DFT results

## rhombohedral ScFe6Ge4 (space group #166)
DFT-r2SCAN results
constant-volume heat capacity at 50 K: 54 J/(mol K)
constant-volume heat capacity at 100 K: 154 J/(mol K)
constant-volume heat capacity at 200 K: 232 J/(mol K)
constant-volume heat capacity at 298 K: 254 J/(mol K)
constant-volume heat capacity at 600 K: 270 J/(mol K)
constant-volume heat capacity at 1000 K: 273 J/(mol K)

## amorphous Ge26As5Te44Se25
r²SCAN+rVV10 results
remark: a learned potential made the glass
S_vib at T = 300 K: 5.36 k_B per atom
zero-point energy per atom: 23.2 meV per atom

## monoclinic Sr2Y3Te6 (space group #12)
r²SCAN+rVV10 results
E_hull: 13 meV per atom
cohesive energy Ec: 4.70 eV/atom
DOS at EF: 0.29 per eV per atom
γ_band: 7.6 mJ/(mol K²)
D_calc: 5.26 g/cm³
ΔEf with SOC: -1.790 eV/atom

## orthorhombic LaNi2SiH (space group #63)
DFT-r2SCAN results
E_hull: 14 meV per atom
cohesive energy Ec: 4.71 eV/atom
DOS at EF: 0.32 per eV per atom
γ_band: 3.80 mJ/(mol K²)
D_calc: 6.90 g/cm³

## tetragonal ErV2Ga4(1 0 1) surface (space group #139), 4.0 Å film
PBEsol+DMFT results
linear specific heat coefficient γ: 18.753 mJ/(mol K²)

## α-Sr2VO4 (space group I4/mmm)
PBEsol+DMFT results
linear specific heat coefficient γ: 34.440 mJ/(mol K²)

## tetragonal BaMgAuSn2 (space group #119)
DFT-r2SCAN results
E_hull: 54 meV per atom
cohesive energy Ec: 3.35 eV/atom
DOS at EF: 0.25 per eV per atom
γ_band: 3.00 mJ/(mol K²)
D_calc: 7.21 g/cm³
ΔEf with SOC: -0.613 eV/atom

## monoclinic Tl2MnHf2Se6 (space group #12)
r²SCAN+rVV10 results
constant-volume heat capacity at 50 K: 132 J/(mol K)
constant-volume heat capacity at 100 K: 214 J/(mol K)
constant-volume heat capacity at 200 K: 256 J/(mol K)
constant-volume heat capacity at 298 K: 266 J/(mol K)
constant-volume heat capacity at 600 K: 272 J/(mol K)
constant-volume heat capacity at 1000 K: 274 J/(mol K)

## orthorhombic Sc6RhIn5 (space group #65)
DFT-r2SCAN results
E_hull: 71 meV per atom
cohesive energy Ec: 4.04 eV/atom
DOS at EF: 0.53 per eV per atom
γ_band: 14.9 mJ/(mol K²)
D_calc: 6.15 g/cm³

## tetragonal IrCuGe4 (space group #140)
DFT-r2SCAN results
E_hull: 111 meV per atom
cohesive energy Ec: 4.45 eV/atom
DOS at EF: 0.14 per eV per atom
γ_band: 1.98 mJ/(mol K²)
D_calc: 9.53 g/cm³
ΔEf with SOC: -0.018 eV/atom

## tetragonal Co3GaAl2 (space group #123)
DFT-r2SCAN results
entropy of lattice vibrations at 50 K: 4.2 J/(mol K)
entropy of lattice vibrations at 100 K: 27.6 J/(mol K)
entropy of lattice vibrations at 200 K: 88.8 J/(mol K)
entropy of lattice vibrations at 298 K: 137.4 J/(mol K)
entropy of lattice vibrations at 600 K: 235.2 J/(mol K)
entropy of lattice vibrations at 1000 K: 310.2 J/(mol K)

## MnRhGe (space group P-62m)
DFT-r2SCAN results
E_hull: 0.0 meV per atom
cohesive energy Ec: 4.71 eV/atom
DOS at EF: 0.27 per eV per atom
γ_band: 1.92 mJ/(mol K²)
D_calc: 8.63 g/cm³